Computed values

Compound & Symmetry & Method & Result \\
\hline
cubic GaHfRu$_2$ & Fm$\bar{3}$m & r2SCAN & energy above hull 17 meV/atom; cohesive energy 6.09 eV/atom; states at Fermi level 0.88 per eV per atom; unenhanced Sommerfeld coefficient 8.32 mJ/(mol K²); density 12.34 g/cm³; formation energy with spin-orbit coupling -0.646 eV/atom \\
Ba3Cu9Zn2 & Immm & r2SCAN & energy above hull 47 meV/atom; cohesive energy 3.19 eV/atom; states at Fermi level 0.37 per eV per atom; unenhanced Sommerfeld coefficient 12.3 mJ/(mol K²); density 6.69 g/cm³ \\
orthorhombic GaPtYCa & Amm2 & r2SCAN & energy above hull 70 meV/atom; cohesive energy 4.56 eV/atom; states at Fermi level 0.66 per eV per atom; unenhanced Sommerfeld coefficient 6.24 mJ/(mol K²); density 6.92 g/cm³; formation energy with spin-orbit coupling -0.873 eV/atom \\
monoclinic ordered Hf$_{0.4}$Zr$_{0.6}$ & C2/c & r2SCAN & energy above hull 39 meV/atom; cohesive energy 5.95 eV/atom; states at Fermi level 0.71 per eV per atom; unenhanced Sommerfeld coefficient 1.66 mJ/(mol K²); density 9.09 g/cm³; formation energy with spin-orbit coupling 0.010 eV/atom \\
orthorhombic Rh$_{13}$Ni$_3$ & Amm2 & r2SCAN & energy above hull 33 meV/atom; cohesive energy 5.26 eV/atom; states at Fermi level 1.20 per eV per atom; unenhanced Sommerfeld coefficient 45.1 mJ/(mol K²); density 11.84 g/cm³ \\
orthorhombic FeY$_2$O$_5$ & Pnma & r2SCAN+U & isochoric heat capacity (50 K) 19.2 J/(mol K); isochoric heat capacity (100 K) 62.4 J/(mol K); isochoric heat capacity (200 K) 126.4 J/(mol K); isochoric heat capacity (298 K) 157.6 J/(mol K); isochoric heat capacity (600 K) 187.2 J/(mol K); isochoric heat capacity (1000 K) 195.2 J/(mol K) \\
orthorhombic AlCu$_{14}$Si & Amm2 & r2SCAN & energy above hull 37 meV/atom; cohesive energy 3.96 eV/atom; states at Fermi level 0.32 per eV per atom; unenhanced Sommerfeld coefficient 11.8 mJ/(mol K²); density 8.40 g/cm³ \\
D022 vanadium trialuminide (VAl3) & - & PBEsol+DMFT & electronic heat capacity coefficient γ 3.064 mJ/(mol K²) \\
Ba6P3O & Cmc21 & r2SCAN+rVV10 & vibrational entropy (50 K) 82 J/(mol K); vibrational entropy (100 K) 189 J/(mol K); vibrational entropy (200 K) 335 J/(mol K); vibrational entropy (298 K) 429 J/(mol K); vibrational entropy (600 K) 600 J/(mol K); vibrational entropy (1000 K) 726 J/(mol K) \\
triclinic BaLa$_2$TeO$_8$ & P$\bar{1}$ & r2SCAN & isochoric heat capacity (50 K) 60 J/(mol K); isochoric heat capacity (100 K) 121 J/(mol K); isochoric heat capacity (200 K) 199 J/(mol K); isochoric heat capacity (298 K) 240 J/(mol K); isochoric heat capacity (600 K) 281 J/(mol K); isochoric heat capacity (1000 K) 292 J/(mol K) \\
orthorhombic NbZr$_3$C$_4$ & Cmmm & r2SCAN & energy above hull 1 meV/atom; cohesive energy 7.67 eV/atom; states at Fermi level 0.21 per eV per atom; unenhanced Sommerfeld coefficient 3.92 mJ/(mol K²); density 6.86 g/cm³ \\
Heusler TiCo$_2$Ge & - & r2SCAN+DMFT at 600 K with a fixed double counting & magnetic ions' share of the states at the poorer edge of the gap by DMFT, taken as 0 if there is no gap or a wide band sets it 0.00 %; electronic heat capacity coefficient by DMFT 24 mJ/(mol K²) \\
CsK2Sb & Fm-3m & PET-OMAD-S (machine-learned potential) & lowest optical phonon at the zone centre (negative if imaginary) 51.47 cm⁻¹; mean linear thermal expansion coefficient at 300 K 38.15 10⁻⁶/K; mean Grüneisen parameter at 300 K 1.477; heat capacity at constant pressure at 300 K 103.52 J/(mol K); entropy at 298.15 K 213.80 J/(mol K) \\
Ba12V4O19 & C2/m & r2SCAN+U & energy above hull 27 meV/atom; states at Fermi level 0.30 per eV per atom; unenhanced Sommerfeld coefficient 25.2 mJ/(mol K²); density 5.70 g/cm³ \\
monoclinic Sc$_6$Se$_2$S & P2$_1$/c & r2SCAN & energy above hull 64 meV/atom; cohesive energy 4.82 eV/atom; states at Fermi level 0.69 per eV per atom; unenhanced Sommerfeld coefficient 14.58 mJ/(mol K²); density 4.06 g/cm³ \\
tetragonal Fe$_2$YB$_2$C & I4/mmm & r2SCAN & energy above hull 60 meV/atom; cohesive energy 5.94 eV/atom; states at Fermi level 0.39 per eV per atom; unenhanced Sommerfeld coefficient 5.52 mJ/(mol K²); density 5.71 g/cm³ \\